First-principles data

Calculations on BaPd6Sn4 (#187) with r2SCAN yield a mean Bader charge on barium atoms of 1.25 e, a mean Bader charge on palladium atoms of -0.49 e and a mean Bader charge on tin atoms of 0.41 e. With r2SCAN+rVV10, we obtain for Na2LaBiSe4 (P2/m) a mean Bader charge on sodium atoms of 0.86 e, a mean Bader charge on lanthanum atoms of 1.84 e, a mean Bader charge on bismuth atoms of 1.19 e and a mean Bader charge on selenium atoms of -1.19 e. With r2SCAN, we obtain for CaLaMgAg (P4mm) a mean Bader charge on calcium atoms of 1.27 e, a mean Bader charge on lanthanum atoms of 0.93 e, a mean Bader charge on magnesium atoms of -0.70 e and a mean Bader charge on silver atoms of -1.50 e. Calculations on Gd3MnAlS7 (P63) with r2SCAN yield a mean Bader charge on gadolinium atoms of 1.97 e, a mean Bader charge on manganese atoms of 1.21 e, a mean Bader charge on aluminum atoms of 2.36 e and a mean Bader charge on sulfur atoms of -1.35 e. With r2SCAN+rVV10, we obtain for Ba3Au3As2 (#63) a mean Bader charge on barium atoms of 1.35 e, a mean Bader charge on gold atoms of -0.77 e and a mean Bader charge on arsenic atoms of -0.88 e. With r2SCAN, we obtain for Fe5Co6Rh (#65) a mean Bader charge on iron atoms of 0.30 e, a mean Bader charge on cobalt atoms of -0.14 e and a mean Bader charge on rhodium atoms of -0.65 e. With r2SCAN, we obtain for V5SiC2 (I4/mcm) a mean Bader charge on vanadium atoms of 0.99 e, a mean Bader charge on silicon atoms of -1.63 e and a mean Bader charge on carbon atoms of -1.66 e. With r2SCAN, we obtain for CaLa2In2 (#127) a mean Bader charge on calcium atoms of 1.16 e, a mean Bader charge on lanthanum atoms of 1.20 e and a mean Bader charge on indium atoms of -1.74 e. Calculations on ordered Ta0.5Nb0.5Cr2 (#216) with r2SCAN yield a mean Bader charge on tantalum atoms of 0.68 e, a mean Bader charge on niobium atoms of 0.83 e and a mean Bader charge on chromium atoms of -0.38 e. With r2SCAN+U, we obtain for Ba3SrFe2O9 (#164) a mean Bader charge on barium atoms of 1.59 e, a mean Bader charge on strontium atoms of 1.58 e, a mean Bader charge on iron atoms of 1.96 e and a mean Bader charge on oxygen atoms of -1.14 e. With r2SCAN, we obtain for Y3AuN (#221) a mean Bader charge on yttrium atoms of 1.62 e, a mean Bader charge on gold atoms of -2.81 e and a mean Bader charge on nitrogen atoms of -2.07 e. With r2SCAN, we obtain for NaGa(TeO3)2 (#61) a mean Bader charge on sodium atoms of 0.90 e, a mean Bader charge on gallium atoms of 2.04 e, a mean Bader charge on tellurium atoms of 2.36 e and a mean Bader charge on oxygen atoms of -1.28 e. With r2SCAN, we obtain for Y2Pd3ZnGe4 (P-4m2) a mean Bader charge on yttrium atoms of 1.77 e, a mean Bader charge on palladium atoms of -0.91 e, a mean Bader charge on zinc atoms of 0.19 e and a mean Bader charge on germanium atoms of -0.25 e. Calculations on C16H16N2O (#4) with r2SCAN+rVV10 yield a mean Bader charge on carbon atoms of 0.13 e, a mean Bader charge on hydrogen atoms of 0.11 e, a mean Bader charge on oxygen atoms of -1.26 e and a mean Bader charge on nitrogen atoms of -1.29 e. With r2SCAN, we obtain for RbAg2F4 (#15) a mean Bader charge on rubidium atoms of 0.91 e, a mean Bader charge on silver atoms of 0.97 e and a mean Bader charge on fluorine atoms of -0.71 e. With r2SCAN, we obtain for AgRhSe2 (C2/m) a mean Bader charge on silver atoms of 0.33 e, a mean Bader charge on rhodium atoms of 0.36 e and a mean Bader charge on selenium atoms of -0.35 e.